C3 Cr1 Nb1 Ta1 in I4mm, no. 107; DFT-LDA; unit cell volume: 121.0 Å³; number of atoms in the cell: 12; volume per atom: 10.09 Å³
GaAl3BAs5 in R3m; GGA-PBEsol; unit cell volume (hexagonal axes): 632.1 Å³; number of atoms in the cell: 30
Fe2 K2 O6 Ti1 in C222_1, no. 20; r²SCAN; unit cell volume (Z = 4): 776.6 Å³
Al2 Ga1 P3 in Imm2, no. 44; GFN1-xTB (tight binding); unit cell volume (Z = 2): 261.0 Å³
Au1 Nb1 in P4/mmm, no. 123; r²SCAN; unit cell volume (2 atoms): 34.72 Å³; volume per atom: 17.36 Å³
Pb3 Se1 Sn1 Te3 in P4/mmm, no. 123; OFR2; unit cell volume: 253.9 Å³; number of atoms in the cell: 8
SnSi3 in P3m1; GGA-PBEsol; unit cell volume: 92.95 Å³; number of atoms in the cell: 4
Al1 As3 Ga1 In1 in P3m1, no. 156; GFN1-xTB (tight binding); unit cell volume: 143.1 Å³; number of atoms in the cell: 6
Y2Au2Bi in P4/mbm; r²SCAN+rVV10; unit cell volume: 241.1 Å³; number of atoms in the cell: 10
S4 V1 W1 in P-6m2, no. 187; PBE+D3(BJ); unit cell volume (6 atoms): 101.6 Å³
S1 Se3 Sn2 in P3m1, no. 156; optB88-vdW; unit cell volume: 154.4 Å³; number of formula units Z: 1
CsCl-type IrAl; r²SCANh; unit cell volume (2 atoms): 26.56 Å³
Cu2 S4 Sn1 Zn1 in Pmn2_1, no. 31; r²SCAN; unit cell volume (Z = 2): 317.3 Å³
Br2 Cl4 Ti1 Y1 in P1, no. 1; HSE06+D3(BJ); unit cell volume (8 atoms): 221.3 Å³; volume per atom: 27.66 Å³
Cu16 Ni47 Y1 in I4/mmm, no. 139; r²SCAN; unit cell volume: 1396 Å³; number of atoms in the cell: 128
Br6 Cd1 Pb1 in R-3, no. 148; GGA-PBEsol; unit cell volume (hexagonal axes, 24 atoms): 724.2 Å³; volume per atom: 30.17 Å³
monoclinic Ga2S3 in Cc, no. 9; GGA-PBE; unit cell volume (20 atoms): 460.3 Å³
Ge2 La3 Sn4 in C2/m, no. 12; MACE-MPA-0 (machine-learned potential); unit cell volume: 504.9 Å³; number of atoms in the cell: 18; volume per atom: 28.05 Å³
rock-salt ZnO in Fm-3m; DFT-LDA; unit cell volume: 74.32 Å³; number of atoms in the cell: 8
O4 W1 Zn1 in P2_1/c, no. 14; r²SCAN+SOC; unit cell volume: 133.2 Å³; number of atoms in the cell: 12
Ba(O2)2 in C2/c; r²SCAN+rVV10; unit cell volume (20 atoms): 281.6 Å³
Ag1 Ca1 Co1 H6 in F-43m, no. 216; r²SCAN; unit cell volume: 313.4 Å³; number of atoms in the cell: 36
Ge2 Zr1 in Cmcm, no. 63; r²SCAN+rVV10; unit cell volume (12 atoms): 217.0 Å³
Hg3 Pb1 Te5 Zn1 in R3m, no. 160; SOGGA11; unit cell volume (hexagonal axes, 30 atoms): 1183 Å³; volume per atom: 39.43 Å³
Cr1 Hf1 N3 Nb1 in P3m1, no. 156; SevenNet-l3i5 (machine-learned potential); unit cell volume (Z = 1): 62.85 Å³; volume per atom: 10.47 Å³
Er2 Mg1 Ni2 in R-3, no. 148; r²SCAN; unit cell volume (hexagonal axes, Z = 9): 880.2 Å³
DyPdCuSi2 in I-4m2; r²SCAN; unit cell volume (10 atoms): 162.2 Å³; volume per atom: 16.22 Å³
Pd1 Se3 Sn1 Te1 in P2_1, no. 4; GGA-PBEsol; unit cell volume: 298.8 Å³; number of formula units Z: 2
Ga1 O12 Ru2 Sr6 in C2/m, no. 12; r²SCAN; unit cell volume: 574.6 Å³; number of formula units Z: 2
Cs2KAlO3 in C2/m; r²SCAN; unit cell volume (Z = 4): 582.7 Å³
Al1 As2 In1 in P-6m2, no. 187; PW91; unit cell volume: 104.4 Å³; number of atoms in the cell: 4
As2 Ba3 Nb1 O1 Sb1 in Pnma, no. 62; r²SCAN+rVV10; unit cell volume (32 atoms): 1067 Å³